Task: estimate the HSEsol result for the (0 1 0) surface plane of vanadium indium fluoride (VInF<sub>3</sub>) in C2/m, #12 (8.0 Å slab).
Answer: calculated band gap 0.18 eV

Q: What does HSE06 give for yttrium silver selenide (Y<sub>5</sub>AgSe<sub>4</sub>) in C2/m, #12?
A: The calculated band gap is 0.00 eV.

Q: What does G0W0 with spin-orbit coupling give for ordered Sr<sub>2</sub>BeGe<sub>0.5</sub>Si<sub>1.5</sub>O<sub>7</sub> in Cm, #8?
A: The calculated band gap is 7.70 eV.

Q: What does HSE06 give for C<sub>6</sub>H<sub>16</sub>GeI<sub>2</sub>P<sub>2</sub> in P-1, #2?
A: The calculated band gap is 3.56 eV.

Q: What does HSE06 give for Ca2YbCd2As2Se2 in R-3m?
A: The calculated band gap is 1.71 eV.

Q: What does r²SCAN+rVV10 give for C11H13CuN5O4 in P-1?
A: The calculated band gap is 1.57 eV.

Q: What does HISS give for PbHgSeTe in P-6m2, #187?
A: The calculated band gap is 0.00 eV.

Task: estimate the HSE06 result for rubidium manganese bromide (Rb<sub>2</sub>MnBr<sub>4</sub>) in I4/mmm, #139 (remark: not the ground state).
Answer: calculated band gap 3.63 eV